DFT results

When Pd2PtTe6 in No. 148 is calculated with PET-OMAD-S (machine-learned potential), the average linear thermal expansion coefficient at 300 K is 13.45 10⁻⁶/K, the Grüneisen coefficient at a temperature of 300 K is 1.794, the C_p at 300 K is 222.66 J/(mol K) and the absolute entropy at 298.15 K is 374.67 J/(mol K).